Crystal & Symmetry & Theory & Remark & Result \\
\hline
InBP2 & R3m & GGA-PBEsol & - & cell volume V (hexagonal axes, 12 atoms) 214.4 Å³; volume per atom 17.86 Å³ \\
NaSbSe2 & P4122 & r2SCAN+rVV10 & - & cell volume V (16 atoms) 420.2 Å³ \\
CoIr2 & Immm & r²SCAN & - & cell volume V (Z = 2) 79.02 Å³; volume per atom 13.17 Å³ \\
Cu2In2SO3 & Cm & r²SCAN & doubtful: the cells may differ in a second way, such as a distortion that only some of them made, so their differences needn't come from the stated change & cell volume V (16 atoms) 234.8 Å³ \\
TaPd & P4/nmm & r2SCAN+SOC & - & cell volume V 65.51 Å³; number of formula units Z 2 \\
Cd2Zn2Se3Te & Pm & Stillinger-Weber (force field) & - & cell volume V 212.8 Å³; number of formula units Z 1 \\
Sc2NbAlB8 & P6/mmm & r²SCAN & - & cell volume V 112.2 Å³; number of formula units Z 1 \\
K2LiAgF6 & Fm-3m & r²SCAN & - & cell volume V 544.0 Å³; number of atoms in the cell 40 \\
RbPbIClBr & Pmmm & DFT-LDA & - & cell volume V 197.6 Å³; number of formula units Z 1 \\
MnNiPtAl & F-43m & GGA-PBEsol & - & cell volume V 209.6 Å³; number of formula units Z 4 \\
In4Ga4S3Se5 & P3m1 & PBE+D3(BJ) & - & cell volume V (16 atoms) 411.6 Å³ \\
PbMnF6 & Fm-3m & r2SCAN+U & - & cell volume V (Z = 4) 569.0 Å³ \\